First-principles data

We ran HSE06 on SrTiV2O8 in P-3m1, trigonal and found that its theoretical minimum direct band gap is 3.76 eV and its theoretical energy gap including spin-orbit interaction is 3.75 eV.

We ran r2SCAN on Co4AlSi3 in R3, rhombohedral and found that its shear modulus G is 130 GPa and its Young's modulus (Y) is 325 GPa.

When Ga7P3N2Sb2 in R3m, rhombohedral is calculated with PET-OMat-S (machine-learned potential), the atomic volume is 20 Å^3/atom.

When rock-salt LaS is calculated with r²SCAN+rVV10, the phonon free energy at 50 K is 32 meV atom⁻¹, the phonon free energy at 100 K is 28 meV atom⁻¹, the phonon free energy at 200 K is 9 meV atom⁻¹, the phonon free energy at 298 K is -21 meV atom⁻¹, the phonon free energy at 600 K is -154 meV atom⁻¹ and the phonon free energy at 1000 K is -391 meV atom⁻¹.

We ran r2SCAN on Y2ZrIn3 in P4/mmm, tetragonal and found that its average on-site plus induced spin moment μs per Y is 0.45 μ_B.

When P-3m1 SrMg2Bi2(0001) on P63/mmc MoSe2(0001) is calculated with r²SCAN+rVV10, the work of interfacial separation is 0.39 J m-2 and the shortest interatomic distance across the interface is 2.90 angstrom.

When PmScNpO6 in P-31c, trigonal is calculated with r2SCAN, the atomic volume is 14 Å^3/atom.

We ran r2SCAN on ZnAl2SeS3 in Cm, monoclinic and found that its E_f is -1.1 eV atom⁻¹.

We ran r2SCAN on ScGa6Al2 in P21/c and found that its atomic volume is 18 Å^3/atom.

When Ba vacancy in Ba2ZnF6 in I4/mmm is calculated with HSE06, the transition level (2-/0) above Ev is 0.75 eV and the transition level (2-/0) below Ec is 6.58 eV.

We ran r²SCAN+rVV10 on Pt2SnVSe6 in P1, triclinic and found that its theoretical E_gap is 0.0 eV.

We ran PBEsol on K3InI4 in I4/mmm, tetragonal and found that its lowest optical-branch frequency at the BZ center (negative for an imaginary mode) is 19.04 cm-1, its average ε∞ is 4.020 and its mean long-wavelength refractive index is 2.005.